First-principles data

r2SCAN+rVV10 gives ordered ZnTe0.75Se0.25 (space group P-4m2) a formation energy of -0.59 eV per atom.
r²SCAN gives ScInN2 (space group P4/mmm) (1 + 1 superlattice) a bulk modulus K of 198 GPa.
PET-OMat-S (machine-learned potential) gives ordered Ga1.5Al0.5NP (space group Cmm2) an average volume per atom of 15.7 Å³ per atom.
r²SCAN gives potassium tetraiodozincate (space group P21) a formation energy of -1.29 eV per atom.